compound, space group, case, method, remark, result, experimental value
ordered Hf0.5Zr0.5Cr2, "P-3m1, No. 164", -, HSE, -, electronic density of states near the Fermi level (within about 0.4 eV) 0.546 states/eV per atom, -
TiTaFe4, "F-43m, No. 216", -, r²SCAN, -, Ti 3d partial density of states at the Fermi level per eV per Ti atom 0.71; Ta 5d partial density of states at the Fermi level per eV per Ta atom 0.76; Fe 3d partial density of states at the Fermi level per eV per Fe atom 0.51, -
C13H20O4, "C2, No. 5", -, HSE, -, theoretical band gap 6.60 eV, -
C8H7FO2, P21/c, -, r2SCAN+rVV10, -, avg. Bader vol. (C) 9.5 Å3; avg. Bader vol. (H) 5.4 Å3; avg. Bader vol. (O) 17.6 Å3; avg. Bader vol. (F) 16.1 Å3, -
Ni3Pt4Zn, "I4/mmm, No. 139", -, GGA-PBEsol, -, electron–phonon transport coupling constant λtr for minority-spin carriers 0.41, -
WO2, "P21/c, No. 14", -, r²SCAN, -, crystallographic density Dx 12.02 g cm⁻³; average nearest-neighbour interatomic distance 2.024 Å; lattice constant a 4.798 Å; unit-cell edge length b 4.524 Å; c lattice constant 5.705 Å; angle between the a and c axes of the conventional cell 105.7 °, "density = 11.05 g/cm³, a = 4.86, c = 2.77 Å (distorted rutile, rutile-type subcell of distorted form, on the paper's own axes)"
SrScSi4N7, P63mc, holes, r2SCAN + spin-orbit coupling, -, thermopower at 300 K for a doping level of 1e+18 cm⁻³ 699 μV/K; thermopower at 300 K for a doping level of 1e+19 cm⁻³ 500 μV/K; thermopower at 300 K for a doping level of 1e+20 cm⁻³ 303 μV/K; thermopower at 300 K for a doping level of 1e+21 cm⁻³ 110 μV/K, -
NaIn2MoF8, C2/m, -, r2SCAN+U, -, atomic volume 15.7 Å^3/atom, -
monoclinic Ba2BiSbO6, -, Sb_Bi center, r2SCAN with HSE06 band edges, further charges may be stable, PL band width W(300 K) for electron capture by the +1 state 0.54 eV, -
film of WSe2(0001) on BeS(111)B, -, -, r2SCAN+rVV10, -, work per unit area to separate the interface into two free surfaces 0.483 J/m2; minimum interfacial distance 2.31 Å; interfacial dipole energy -0.960 eV, -
PdAu4Sn, "C2/m, No. 12", (010) plane strained biaxially by +1.5%, HSE, -, theoretical band gap 0.00 eV, -
ordered CoPTe0.75Se0.25, "Pc, No. 7", -, GGA-PBEsol, doubtful: the gap is so narrow that the bands may be inverted, hole eff. mass (directional harmonic avg.) 0.512 m_e, -
chalcopyrite CdGeAs2, "I-42d, No. 122", +1.5% [110] uniaxial strain, GAM, -, lowest optical-branch frequency at the BZ center (negative for an imaginary mode) 47.69 cm-1, -
Y6Ge2SiSe3, "C2/m, No. 12", -, r2SCAN+rVV10, -, modulus of rigidity 47.4 GPa; modulus of elasticity in tension 117 GPa; Poisson's coefficient ν 0.23; crystallographic density Dx 5.28 g cm⁻³; inverse volume compressibility 72.4 GPa; A^U 0.65, -
Y3MnAu5, "R-3, No. 148", -, r²SCAN, -, Y RMS displacement per axis at 298 K 0.102 Å; Mn RMS displacement per axis at 298 K 0.102 Å; Au RMS displacement per axis at 298 K 0.111 Å, -
La2Ni3InGe4, "P-4m2, No. 115", -, r²SCAN, -, "Ge 4p orbital occupancy per atom 2.9; germanium 4p band centre (filled states only, Fermi level at zero) -3.20 eV", -
CuScTe2, "C2/m, No. 12", -, r2SCAN+rVV10, -, Cu RMS displacement per axis at 298 K 0.123 Å; Sc RMS displacement per axis at 298 K 0.104 Å; Te RMS displacement per axis at 298 K 0.097 Å, -
Pb2NbO4, "I4/mmm, No. 139", -, GGA-PBEsol, -, atomic volume 14.9 Å^3/atom, -
Ba2Ag4GeSb3, "P-4m2, No. 115", -, r2SCAN+rVV10, -, imaginary part of the dielectric constant due to interband transitions at 0.5 eV 64; imaginary part of the dielectric constant due to interband transitions at 0.75 eV 24; imaginary part of the dielectric constant due to interband transitions at 1 eV 20; imaginary part of the dielectric constant due to interband transitions at 1.25 eV 13; imaginary part of the dielectric constant due to interband transitions at 1.5 eV 7.7; imaginary part of the dielectric constant due to interband transitions at 2 eV 8.9, -
RbLaSSe, "R3m, No. 160", -, r2SCAN+SOC, doubtful: it includes the strain energy of another functional's geometry, formation energy from the elements -2.15 eV atom⁻¹, -
La3Ni2N6, "I4/mmm, No. 139", under 1.5 GPa pressure, PBEsol+DMFT, -, maximum dynamically screened moment of a d shell in the paramagnetic state 0.000 μ_B; max. instantaneous d moment 1.105 μ_B; m*/m_band 1.036, -
"film of Sn(110) on Cu6Sn5(001), coincidence cell 3", -, -, r2SCAN+rVV10, -, work per unit area to separate the interface into two free surfaces 1.55 J/m2; minimum interfacial distance 2.61 Å; Φ(Sn) − Φ(Cu6Sn5) 0.0461 eV, -
CuPS, "Pnma, No. 62", -, r²SCAN, -, atomic volume 17.3 Å^3/atom, -
Mg3HfTi2N6, C2/m, -, r2SCAN + spin-orbit coupling, "The undoped crystal's own electrons and holes change the coefficient by 10 μV/K or more up to 10¹⁹ per cm³ at 900 K, and the second set's often at heavier doping and lower temperature too. Those values hang on the gap, and on giving electrons and holes the same relaxation time. r2SCAN usually makes a gap too narrow. HSE06 gives these bands a gap of 1.49 eV", "undoped thermopower at 600 K with ∇T along the direction of best electrical conduction -72 μV/K; undoped thermopower at 900 K with ∇T along the direction of best electrical conduction -68 μV/K; thermopower S at 600 K (undoped, direction of second-highest electrical conductivity) -47 μV/K; thermopower S at 900 K (undoped, direction of second-highest electrical conductivity) -70 μV/K; 600 K undoped thermopower along the axis of third-highest σ -421 μV/K; 900 K undoped thermopower along the axis of third-highest σ -230 μV/K", -